crystal & space group & theory & result \\
\hline
PaCs2Se3 & Cmcm, orthorhombic & r2SCAN+rVV10 & electron mass (along c) 13 m_e \\
CuAcOS & P4/nmm, tetragonal & r2SCAN & electron mass (in the ab plane) 0.37 m_e; electron mass (along c) 1.3 m_e \\
Mn5PbCl12 & C2/m, monoclinic & r2SCAN+U+rVV10 & electron mass (along b) 1.4 m_e; electron mass (along a) 1.4 m_e \\
AlRbP2O7 & P-1, triclinic & r2SCAN & electron mass (at 4° from [11−1]) 0.44 m_e; electron mass (at 22° from [1−10]) 0.54 m_e; electron mass (at 21° from [111]) 0.56 m_e \\
Cs2RbSeF & P4/mmm & r2SCAN+rVV10 & electron mass (in the ab plane) 0.30 m_e; electron mass (along c) 0.43 m_e \\
HfPbF6 & Cmme, orthorhombic & r2SCAN & electron mass (along a) 0.65 m_e; electron mass (along c) 18 m_e; electron mass (along b) 38 m_e \\
BiMgF5 & P21/c & r2SCAN & electron mass (along b) 0.75 m_e; electron mass (at 13° from c) 0.95 m_e; electron mass (at 13° from the normal to the bc plane) 1.2 m_e \\
CaSrI2Br2 & C2/m, monoclinic & r2SCAN+rVV10 & electron mass (along b) 0.43 m_e; electron mass (at 13° from c) 0.95 m_e; electron mass (at 13° from the normal to the bc plane) 2.1 m_e \\
C14H9ClN2O2 & P2_1, monoclinic & r2SCAN+rVV10 & electron mass (along b) 7.9 m_e; electron mass (at 11° from c) 13 m_e \\
MgSb4Se7 & C2/m, monoclinic & r2SCAN+rVV10 & electron mass (along b) 0.12 m_e; electron mass (at 3° from a) 0.17 m_e; electron mass (at 3° from the normal to the ab plane) 0.39 m_e \\
U2YCs3Se6 & C2/m, monoclinic & r2SCAN+rVV10 & electron mass (along b) 0.39 m_e; electron mass (along a) 0.42 m_e; electron mass (normal to the ab plane) 0.60 m_e \\
TaHTe2 & R3m, rhombohedral & r2SCAN+rVV10 & electron mass (in the ab plane) 0.48 m_e; electron mass (along c) 0.46 m_e \\
SrB2O4 & P2_1/c, monoclinic & r2SCAN & electron mass (at 4° from [101]) 0.65 m_e; electron mass (along b) 1.0 m_e; electron mass (at 9° from [10−1]) 1.1 m_e \\
CuNiF5 & Immm & r2SCAN+U & electron mass (along c) 5.2 m_e; electron mass (along b) 9.5 m_e; electron mass (along a) 12 m_e \\
Li2RbSb & Pmmn, orthorhombic & r2SCAN+rVV10 & electron mass (along b) 0.22 m_e; electron mass (along c) 0.29 m_e; electron mass (along a) 0.43 m_e \\
VMgO3 & Pnma, orthorhombic & r2SCAN+U & electron mass (along a) 0.61 m_e; electron mass (along c) 1.4 m_e; electron mass (along b) 27 m_e \\
CrIn3Li3Cl8 & C2/m, monoclinic & r2SCAN+U & electron mass (along b) 0.39 m_e; electron mass (at 6° from a) 0.40 m_e; electron mass (at 6° from the normal to the ab plane) 0.54 m_e \\
ScGdCCl2 & P3m1, trigonal & r2SCAN+rVV10 & electron mass (in the ab plane) 0.38 m_e; electron mass (along c) 2.7 m_e \\
C6H11Cl3O2 & P21 & r2SCAN+rVV10 & electron mass (along b) 5.8 m_e; electron mass (at 37° from the normal to the bc plane) 22 m_e \\
CoGdSrO4 & I4mm, tetragonal & r2SCAN+U & electron mass (in the ab plane) 0.74 m_e \\
K6Br5F & C2/m, monoclinic & r2SCAN+rVV10 & electron mass (at 2° from c) 0.42 m_e; electron mass (across that direction) 0.41 m_e \\
C4H4CdN10 & Pbcn, orthorhombic & r2SCAN+rVV10 & electron mass (along c) 3.0 m_e; electron mass (along a) 4.3 m_e; electron mass (along b) 8.4 m_e \\
TlNaBr4 & Cmcm, orthorhombic & r2SCAN+rVV10 & electron mass (along c) 0.41 m_e; electron mass (along a) 0.63 m_e; electron mass (along b) 0.87 m_e \\
Na3Tl(TeO3)2 & P-3 & r2SCAN & electron mass (in the ab plane) 0.75 m_e; electron mass (along c) 7.9 m_e \\
KNb13O33 & C2/m & r2SCAN & electron mass (along b) 0.45 m_e; electron mass (along c) 0.93 m_e \\
C13H10FNO4S & Pc, monoclinic & r2SCAN+rVV10 & electron mass (along b) 2.7 m_e; electron mass (at 17° from a) 7.6 m_e; electron mass (at 17° from the normal to the ab plane) 9.3 m_e \\
Tm4N2S3 & C2/m, monoclinic & r2SCAN & electron mass (along b) 0.42 m_e; electron mass (at 6° from a) 2.2 m_e; electron mass (at 6° from the normal to the ab plane) 6.2 m_e \\
AuRb3I2 & Immm, orthorhombic & r2SCAN+rVV10 & electron mass (along a) 0.46 m_e; electron mass (along b) 3.3 m_e; electron mass (along c) 7.5 m_e \\
InPt2Ti2Sb & I-42d, tetragonal & r2SCAN & electron mass (in the ab plane) 0.89 m_e; electron mass (along c) 1.7 m_e \\
Rh2S2BrCl & Cm, monoclinic & r2SCAN+rVV10 & electron mass (along c) 0.27 m_e; electron mass (along b) 0.90 m_e; electron mass (normal to the bc plane) 1.7 m_e \\
VInCsBr6 & P312, trigonal & r2SCAN+U+rVV10 & electron mass (in the ab plane) 1.0 m_e; electron mass (along c) 0.96 m_e \\
AuCuSe2S2 & P2_1/m, monoclinic & r2SCAN & electron mass (along c) 0.35 m_e; electron mass (normal to the bc plane) 0.87 m_e; electron mass (along b) 2.4 m_e \\